Computed values

Within DFT-r2SCAN, orthorhombic ZnInGeN3 (space group Pna2_1, No. 33) is found to have a volume of the unit cell (48 atoms) of 608.6 Å³ and a volume per atom of 12.68 Å³.